Computed values

HfPt9Al2 (space group P4/mmm, tetragonal) was studied in r2SCAN, where its nearest-neighbour Pt–Al distance equals 2.72 Å, its distance between nearest platinum atoms equals 2.75 Å and its nearest-neighbour Hf–Pt distance equals 2.78 Å.
Cs4AgI3 (space group Cmmm, orthorhombic) (at a pressure of 2 GPa) was studied in MACE-MPA-0 (machine-learned potential), where its mean atomic volume equals 49.3 Å³/atom.